Calculated properties

Compound & Symmetry & Case & Method & Result \\
\hline
Li$_2$NdDyO$_2$Se$_2$ & P4mm, No. 99 & - & DFT-r2SCAN & formation energy -2.64 eV per atom \\
SrTl$_3$ & Pm$\bar{3}$m, No. 221 & - & DFT-r2SCAN & mean Bader basin volume (Sr) 20.3 Å³; mean Bader basin volume (Tl) 33.6 Å³ \\
C$_{16}$H$_{20}$Cl$_2$FeMnN$_6$O$_2$(01$\bar{2}$) slab & P$\bar{1}$, No. 2 & top layer HN, then half a plane of H, CH and C$_3$H, from the bulk band edges & r²SCAN+rVV10 & surface electron affinity 2.76 eV \\
Y$_6$MgFe$_2$ & Immm, No. 71 & - & DFT-r2SCAN & states at the Fermi level per eV per atom of its element (Y 4d) 0.98; states at the Fermi level per eV per atom of its element (Fe 3d) 0.59 \\
ScPdNi$_4$ & F$\bar{4}$3m, No. 216 & +3% axial strain in the [110] direction & DFT-PBEsol & lowest optical phonon at the zone centre (negative if imaginary) 113.3 cm⁻¹ \\
Se$_2$Cl$_2$ & P2$_1$/c, No. 14 & - & r²SCAN+rVV10 & distance to the next valence band 0.00 eV \\
ZrTiSnS$_6$ & R$\bar{3}$, No. 148 & 100% unlike-species pairs, R$\bar{3}$ ordering & DFT (LDA) & calculated band gap 0.35 eV \\
Ru4CuAl5 & - & (110) film, about 9 Å thick ({310} on the underlying cubic axes), with Pt for the outermost Ru & DFT-r2SCAN & density of states within about 0.2 eV of the Fermi level 0.398 states/eV per atom \\